Computed values

- rhombohedral Al$_{4}$InN$_{2}$P$_{3}$ [R3m, no. 160]: SevenNet-l3i5 (machine-learned potential) unit cell volume (hexagonal axes, Z = 3) 521.8 Å³
- triclinic ZrHf$_{2}$Si$_{3}$N$_{8}$ [P1, no. 1]: DFT (PBEsol) unit cell volume 161.9 Å³, number of atoms in the cell 14, volume per atom 11.56 Å³
- Gd3CsNa2S6 [C2/m]: hybrid DFT (HSE06) unit cell volume (Z = 2) 634.8 Å³
- CuAu-I ordered InGaAs2 [P-4m2]: PBE+D3(BJ) unit cell volume 103.8 Å³, number of atoms in the cell 4, volume per atom 25.94 Å³
- tetragonal Ge$_{4}$SSe$_{2}$Te [P4/mmm, no. 123]: DFT (PBEsol) unit cell volume (8 atoms) 176.6 Å³, volume per atom 22.07 Å³
- orthorhombic Ni$_{2}$Mn [Cmcm, no. 63]: DFT (r2SCAN) unit cell volume (12 atoms) 138.8 Å³
- monoclinic Pt$_{2}$Rh$_{3}$RuIr [Cm, no. 8]: vdW-DF-cx unit cell volume (14 atoms) 196.8 Å³, volume per atom 14.06 Å³
- TiSb2 [P4/nmm]: DFT (r2SCAN) unit cell volume 135.2 Å³, number of atoms in the cell 6
- A7 Sb: DFT (PBE) unit cell volume (hexagonal axes) 190.6 Å³, number of atoms in the cell 6
- monoclinic Pd$_{4}$Ca$_{3}$Si$_{2}$ [C2/m, no. 12]: DFT (r2SCAN) unit cell volume 365.0 Å³, number of atoms in the cell 18
- zinc-blende GaBi [F-43m]: DFT (PBEsol) unit cell volume 253.2 Å³, number of atoms in the cell 8
- cubic Pt$_{3}$S$_{4}$ [Fd$\bar{3}$m, no. 227]: DFT (PBE) unit cell volume (56 atoms) 1024 Å³, volume per atom 18.29 Å³
- tetragonal Yb$_{4}$Sb$_{2}$O [I4/mmm, no. 139]: DFT (r2SCAN) unit cell volume 345.0 Å³, number of atoms in the cell 14
- orthorhombic Ga$_{5}$Ni$_{3}$Dy$_{2}$ [Ibam, no. 72]: DFT (r2SCAN) unit cell volume 648.8 Å³, number of formula units Z 4
- rhombohedral Rh$_{3}$PtSr$_{2}$ [R$\bar{3}$m, no. 166]: DFT (r2SCAN) unit cell volume (hexagonal axes, 18 atoms) 344.5 Å³
- hexagonal Ru$_{6}$ZrGe$_{3}$Si$_{3}$ [P$\bar{6}$m2, no. 187]: DFT (PBE) unit cell volume (13 atoms) 197.6 Å³
- In4AlPAs4 [R3m]: hybrid DFT (HSE06) unit cell volume (hexagonal axes) 802.8 Å³, number of atoms in the cell 30, volume per atom 26.76 Å³
- BiSF [P4/nmm]: DFT (r2SCAN) unit cell volume (Z = 2) 107.6 Å³
- hexagonal SnCu$_{2}$Ni [P$\bar{6}$m2, no. 187]: DFT (PBEsol) unit cell volume 61.82 Å³, number of formula units Z 1, volume per atom 15.46 Å³
- 36H-SiC: DFT (PBEsol) unit cell volume (Z = 36) 744.1 Å³
- Ti2CoSi2 [C2/m]: DFT (r2SCAN) unit cell volume (Z = 4) 275.6 Å³, volume per atom 13.78 Å³
- triclinic SnMnMg$_{2}$O$_{6}$ [P$\bar{1}$, no. 2]: r2SCAN+U+rVV10 unit cell volume (Z = 4) 416.4 Å³
- HfRuTi2O8 [P2]: PET-OMat-S (machine-learned potential) unit cell volume 149.3 Å³, number of atoms in the cell 12, volume per atom 12.44 Å³
- Hg2Zn2Se2TeS [R3m]: SevenNet-l3i5 (machine-learned potential) unit cell volume (hexagonal axes) 664.4 Å³, number of formula units Z 3